Computed values

With DFT (r2SCAN), we obtain for NbNiRh (No. 38) a hull distance of 41 meV per atom, a cohesive energy of the solid of 5.87 eV per atom, a DOS at the Fermi level of 0.52 per eV per atom, a band-structure Sommerfeld coefficient γ_band of 3.69 mJ/(mol K²) and a density of 10.04 g/cm³.
With DFT (r2SCAN), we obtain for Ti3Ni3PdAs4 (No. 6) a hull distance of 22 meV per atom, a cohesive energy of the solid of 4.70 eV per atom, a DOS at the Fermi level of 0.21 per eV per atom, a band-structure Sommerfeld coefficient γ_band of 5.6 mJ/(mol K²) and a density of 7.30 g/cm³.
Calculations on CeU4O10 (No. 139) with r2SCAN+U yield a hull distance of 18 meV per atom, a DOS at the Fermi level of 0.26 per eV per atom, a band-structure Sommerfeld coefficient γ_band of 9.2 mJ/(mol K²), a density of 10.17 g/cm³ and a density of states at the Fermi energy including spin-orbit interaction of 0.27 per eV per atom.
Calculations on zinc-blende InAs (F-43m) with r2SCAN+rVV10 yield a S_vib(50 K) of 12.4 J/(mol K), a S_vib(100 K) of 30.4 J/(mol K), a S_vib(200 K) of 58.2 J/(mol K), a S_vib(298 K) of 76.8 J/(mol K), a S_vib(600 K) of 110.6 J/(mol K) and a S_vib(1000 K) of 136.0 J/(mol K). Measurements on InAs (F-43m) find a standard entropy of 75.7 J/(mol K) (single crystal, 298 K).
With DFT (r2SCAN), we obtain for Ba2Rh2In3 (C2/m) a hull distance of 12 meV per atom, a cohesive energy of the solid of 3.71 eV per atom, a DOS at the Fermi level of 0.42 per eV per atom, a band-structure Sommerfeld coefficient γ_band of 6.93 mJ/(mol K²) and a density of 7.40 g/cm³.
With r2SCAN+rVV10, we obtain for K3CrNp3S8 (No. 166) a hull distance of 54 meV per atom, a cohesive energy of the solid of 4.77 eV per atom, a DOS at the Fermi level of 0.18 per eV per atom, a band-structure Sommerfeld coefficient γ_band of 6.3 mJ/(mol K²), a density of 4.71 g/cm³ and a formation energy E_f calculated with spin–orbit coupling (SOC) of -1.693 eV per atom.
Calculations on Pd12Au3Sn (No. 123) with DFT (r2SCAN) yield a hull distance of 12 meV per atom, a cohesive energy of the solid of 4.09 eV per atom, a DOS at the Fermi level of 0.94 per eV per atom, a band-structure Sommerfeld coefficient γ_band of 35.4 mJ/(mol K²), a density of 13.18 g/cm³ and a formation energy E_f calculated with spin–orbit coupling (SOC) of -0.175 eV per atom.
With r2SCAN+rVV10, we obtain for BaSrCuGa (No. 160) a hull distance of 33 meV per atom, a cohesive energy of the solid of 3.08 eV per atom, a DOS at the Fermi level of 0.78 per eV per atom, a band-structure Sommerfeld coefficient γ_band of 7.36 mJ/(mol K²) and a density of 4.27 g/cm³.
Calculations on Rh2TaGa (No. 139) with DFT (r2SCAN) yield a hull distance of 0.0 meV per atom, a cohesive energy of the solid of 6.14 eV per atom, a DOS at the Fermi level of 0.28 per eV per atom, a band-structure Sommerfeld coefficient γ_band of 2.68 mJ/(mol K²), a density of 12.92 g/cm³ and a formation energy E_f calculated with spin–orbit coupling (SOC) of -0.719 eV per atom.
With DFT (r2SCAN), we obtain for CaScTaIr2 (No. 119) a hull distance of 67 meV per atom, a cohesive energy of the solid of 6.35 eV per atom, a DOS at the Fermi level of 0.69 per eV per atom, a band-structure Sommerfeld coefficient γ_band of 8.20 mJ/(mol K²), a density of 10.33 g/cm³ and a formation energy E_f calculated with spin–orbit coupling (SOC) of -0.689 eV per atom.
Calculations on WMoO5 (No. 51) with PBEsol+DMFT yield an electronic specific heat coefficient of 11.214 mJ/(mol K²).
Calculations on LaCoNiGe2 (No. 119) with DFT (r2SCAN) yield a hull distance of 6 meV per atom, a cohesive energy of the solid of 4.86 eV per atom, a DOS at the Fermi level of 0.44 per eV per atom, a band-structure Sommerfeld coefficient γ_band of 5.25 mJ/(mol K²) and a density of 7.67 g/cm³.